DyCo2Ge2 (I4/mmm) was studied in r2SCAN, where its minimum Grüneisen parameter of zone-center modes above 50 cm⁻¹ equals 1.39, its Grüneisen parameter γ of the highest Γ-point mode equals 1.67, its pressure coefficient dν/dP of the highest optical mode at Γ equals 4.01 cm⁻¹ per GPa, its ω_max(Γ) without LO-TO splitting equals 298 cm⁻¹, its pressure-induced shift rate of the highest-frequency Raman peak equals 4.01 cm⁻¹ per GPa and its bulk modulus under hydrostatic pressure equals 124 GPa.